Simulation summary

At the optPBE-vdW level, the titanium nickel phosphide TiNi2P2 [No. 139] shows a cell volume (10 atoms) of 126.1 Å³. According to MACE-MPA-0 (machine-learned potential), the calcium copper silicide CaCu2Si2 [No. 139] has a cell volume of 165.3 Å³ and a number of formula units Z of 2. At the DFT-PBEsol level, HgSeTeZn [No. 156] shows a cell volume (4 atoms) of 113.3 Å³. According to DFT-PBEsol, the barium calcium sulfide Ba2CaS3 [No. 164] has a cell volume (Z = 1) of 170.6 Å³ and a volume per atom of 28.43 Å³. According to DFT-PBEsol, Cu4TiGeSe6 [Cm] has a cell volume (Z = 2) of 507.3 Å³. According to DFT (LDA), Hf3S4Se2 [No. 164] has a cell volume (9 atoms) of 193.3 Å³. At the SevenNet-0 (machine-learned potential) level, Ba2AlBiO6 [Fm-3m] shows a cell volume of 563.5 Å³ and a number of formula units Z of 4. At the PET-OMat-S+D3(BJ) (machine-learned potential) level, C10H6S2 [P-1] shows a cell volume (Z = 2) of 409.2 Å³. According to r2SCAN+U+rVV10, Mn7Sb10O18Br8 [P-1] has a cell volume (43 atoms) of 831.6 Å³. According to DFT-PBE, BaFeNO [No. 4] has a cell volume (Z = 6) of 439.7 Å³ and a volume per atom of 18.32 Å³. According to r2SCAN+rVV10, the copper iron gallium telluride CuFe2GaTe4 [No. 121] has a cell volume of 434.4 Å³ and a number of formula units Z of 2. According to MACE-MPA-0 (machine-learned potential), Sr2CuAl intermetallic [No. 160] has a cell volume (hexagonal axes) of 409.8 Å³ and a number of formula units Z of 3. At the r2SCAN+rVV10 level, the barium calcium bismuth fluoride BaCaBiF7 [No. 14] shows a cell volume (40 atoms) of 598.8 Å³. According to r2SCAN+U, Al2Be2GeNiO8 [No. 14] has a cell volume (28 atoms) of 238.6 Å³ and a volume per atom of 8.520 Å³. According to r2SCAN+U, nickel rhodite [No. 74] has a cell volume (Z = 4) of 308.0 Å³. According to DFT-PBE, Ba3AsBi [P63/mmc] has a cell volume (Z = 2) of 442.6 Å³ and a volume per atom of 44.26 Å³.